First-principles data

Compound	Space group	System	Method	Remark	Result
BaHfF6	Cmme	-	DFT-r2SCAN	-	avg. Bader vol. (Ba) 23.4 Å3; avg. Bader vol. (Hf) 9.2 Å3; avg. Bader vol. (F) 14.2 Å3
Zn3IrSr2Ge4	P-4m2, no. 115	-	DFT-r2SCAN	-	ΔH_f -0.40 eV per atom
yavapaiite (KFeS2O8)	-	-	r2SCAN+U	-	E(VB) − E(VB−1) in the spin channel of the valence-band maximum 0.09 eV
SnLaPb2NaSe5	P1, no. 1	-	DFT-r2SCAN	-	volume 28.9 Å^3/atom
AuZnCuF6	C2/c, no. 15	-	DFT-r2SCAN	-	per-atom electron population of the occupied F(2p) states 5.7; DOS-weighted average of E − E_VBM over occupied F 2p states -4.18 eV
CuGaO2	Pna21	-	r2SCAN with spin–orbit coupling	The undoped crystal's own electrons and holes change the coefficient by 10 μV/K or more up to 10²⁰ per cm³ at 600 K and up to 10²¹ at 900 K, and the second set's often at heavier doping and lower temperature too. Those values, of which some even have their sign reversed, hang on the gap, and on giving electrons and holes the same relaxation time. r2SCAN usually makes a gap too narrow. HSE06 gives these bands a gap of 1.53 eV; The holes are so heavy that they may hop rather than move in bands, which the calculation assumes	intrinsic S at room temperature -813 μV/K; intrinsic S at 600 K -417 μV/K; intrinsic S at 900 K -292 μV/K
ordered In0.5Ga0.5Se	P3m1, no. 156	sheared by +1.5% between the [11-20] and [0001] axes	rVV10	-	minimum optical phonon frequency ω_min at the Γ point (imaginary modes negative) 18.63 cm^-1
SnHgAg2Te2Se2	C2, no. 5	-	HSE06 with spin–orbit coupling	-	intrinsic carrier concentration n_i at room temperature 4.8e+15 per cm³; intrinsic carrier concentration n_i at T = 600 K 3.5e+17 per cm³; intrinsic carrier concentration n_i at T = 900 K 2.1e+18 per cm³